vdW-DF-cx gives monoclinic SrO2 (No. 15) (strained +2.25% in shear between [010] and [001]) (remark: doubtful: the differences between the cells may be largely numerical noise or rounding) an effective mass of electrons of 1.18 m_0. r2SCAN+rVV10 gives SrLaAgTe2Se (Cmcm) a √⟨u_a²⟩ of Se at 298 K of 0.099 Å, a b-axis RMS displacement of Se at 298 K of 0.105 Å and a 298 K rms displacement ⟨u_c²⟩^(1/2) of selenium atoms of 0.096 Å. DFT-r2SCAN predicts that orthorhombic Y3CTe (No. 63) has a computed band gap with SOC of 0.00 eV. r2SCAN+rVV10 gives orthorhombic Ti2Zn2In (No. 65) a formation energy from the elements of -0.25 eV atom⁻¹. vdW-DF-cx predicts that a substitutional Ta impurity at the Zr site (Ta_{Zr}) in monoclinic ZrTiSe4 (No. 10) (1 of 4 replaced) (remark: doubtful: it includes the strain energy of another functional's geometry) has a substitution energy E_sub of 1.59 eV. r2SCAN+U gives orthorhombic Ti2OF5 (No. 44) a magnetisation μ0M of 0.10 T. DFT-r2SCAN predicts that MgMnInS4 (Imma) has a ⟨V_Bader⟩(Mg) of 6.6 Å^3, a ⟨V_Bader⟩(Mn) of 10.4 Å^3, a ⟨V_Bader⟩(In) of 14.7 Å^3 and a ⟨V_Bader⟩(S) of 28.8 Å^3. r2SCAN+rVV10 gives a ScAl3(100) (Pm-3m)/Mg3Sb2(10-11) (P-3m1) junction (remark: this method failed a lab check: work of separation) a work of separation of 0.95 J/m². r2SCAN shifted to the HSE06 gap predicts that monoclinic SnP7 (No. 14) has a computed absorption edge offset above Eg of 0.58 eV, a direct optical absorption onset E_onset at 10 μm⁻¹ of 1.84 eV, an absorption coefficient at 589 nm from direct transitions of 14 per μm and an ideal solar cell efficiency η (thickness L = 0.5 μm, direct absorption) of 18.4 %. DFT-r2SCAN predicts that Sr2TiTaO6 (Fm-3m) has a DOS within ~0.4 eV of EF of 0.224 states/eV per atom. DFT-r2SCAN predicts that hexagonal NdAuIn (No. 189) has a density ρ of 10.38 g cm⁻³, an E_hull (compound itself excluded from the hull) of -64 meV/atom and a DOS at the Fermi level of 0.44 per eV per atom. CHGNet 0.3.0 (machine-learned potential) predicts that monoclinic Sr6AsN (No. 12) (-3% [100] uniaxial strain, lateral dimensions fixed) has a lowest optical-branch frequency at the BZ center (negative for an imaginary mode) of 35.27 cm-1. HSE06+D3 predicts that LiAl2SbTe2 (I-4m2) has a computed band gap of 2.05 eV. r2SCAN+rVV10 gives Ti16Zr9.7Si7.7O66.7 glass (remark: a learned potential made the glass; this method failed its lab check; its conductivities tend to be low) a kAF (T = 300 K) of 0.941 W/m·K and a thermal diffusivity α at room temperature of 0.408 mm²/s. DFT-r2SCAN predicts that tetragonal Fe3AsN (No. 140) has a Fe-3d N(EF) per eV per Fe atom of 0.62, an As-4s N(EF) per eV per As atom of 0.043, an As-4p N(EF) per eV per As atom of 0.17 and a N-2p N(EF) per eV per N atom of 0.18. PBE0 predicts that tetragonal ZnPbP2 (No. 122) has a volume of 23.9 Å^3/atom. DFT-r2SCAN predicts that ScZrCu2 (Pm) has a first-neighbor distance r(Zr–Cu) of 2.63 Å and a first-neighbor distance r(Sc–Cu) of 2.66 Å. DFT-r2SCAN gives trigonal CaMg2(PO4)2 (No. 147) (at T = 600 K) a median vg (heat carriers) of 3.2 km/s. DFT-r2SCAN predicts that orthorhombic Nb5Ga13 (No. 65) has an ε′(633 nm) of 17 and an imaginary part of the dielectric constant at a wavelength of 633 nm of 22. DFT-r2SCAN gives orthorhombic ZrIr2 (No. 65) (in the TiIr2 lattice) a mean nearest-neighbor separation of 2.673 Å and a mean Zr-site bond distance (CN = 12) of 2.760 Å. r2SCAN with HSE06 band edges gives a substitutional Fe impurity at the Si site (Fe_{Si}) in orthorhombic BaSiO3 a (2−/−) CTL above the VBM of 5.11 eV, a (2−/−) CTL below the CBM of 1.27 eV and a (3−/2−) CTL above the VBM of 6.22 eV. DFT-r2SCAN gives Ca2CuN (Cmcm) an absolute value of eQV_zz/h at the nitrogen nucleus of 0.456 MHz and a highest zero-field quadrupole resonance frequency of the N nuclei of 0.401 MHz. r2SCAN+rVV10 with HSE06 band edges predicts that interstitial H in L-SbOF (Pnma) (in the growth that favours it most) has a defect formation enthalpy with the Fermi energy at midgap of 1.22 eV. DFT-r2SCAN predicts that cubic LiGdRhSb (No. 216) has a ⟨V_Bader⟩(Li) of 3.5 Å^3, a ⟨V_Bader⟩(Gd) of 17.8 Å^3, a ⟨V_Bader⟩(Rh) of 23.1 Å^3 and a ⟨V_Bader⟩(Sb) of 29.3 Å^3.